r2SCAN+rVV10 and r2SCAN gives BiGeTe3 (P-31m) a Frohlich coupling strength for holes of 0.698, a hole polaron stabilization energy of 10 meV, a polaron effective mass mp* (holes) of 0.44 m_0 and an effective longitudinal optical phonon frequency of 14 meV.
r2SCAN+rVV10 and r2SCAN gives YCl3 (C2/m) a Frohlich coupling strength for holes of 5.41, a hole polaron stabilization energy of 191 meV and an effective longitudinal optical phonon frequency of 32 meV.
r2SCAN+rVV10 and r2SCAN gives BiAs2S4 (P1) a Frohlich coupling strength for holes of 1.73, a hole polaron stabilization energy of 37 meV, a polaron effective mass mp* (holes) of 1.3 m_0 and an effective longitudinal optical phonon frequency of 21 meV.
r2SCAN meta-GGA predicts that BaGe6N8 (Imm2) has a Frohlich coupling strength for holes of 3.00, a hole polaron stabilization energy of 147 meV, a polaron effective mass mp* (holes) of 3.5 m_0 and an effective longitudinal optical phonon frequency of 47 meV.
r2SCAN meta-GGA gives K2CdN12 (C2/m) a Frohlich coupling strength for holes of 8.17 and an effective longitudinal optical phonon frequency of 29 meV.
r2SCAN+rVV10 and r2SCAN predicts that Ca6TeSe5 (C2/m) has a Frohlich coupling strength for holes of 1.58, a hole polaron stabilization energy of 51 meV, a polaron effective mass mp* (holes) of 0.80 m_0 and an effective longitudinal optical phonon frequency of 32 meV.
r2SCAN+rVV10 and r2SCAN gives Sc2Te3 (P-31c) a Frohlich coupling strength for holes of 0.419, a hole polaron stabilization energy of 12 meV, a polaron effective mass mp* (holes) of 0.28 m_0 and an effective longitudinal optical phonon frequency of 30 meV.
r2SCAN+rVV10 and r2SCAN predicts that C5H9N2O8Tb (C2221) has a Frohlich coupling strength for holes of 10.5 and an effective longitudinal optical phonon frequency of 44 meV.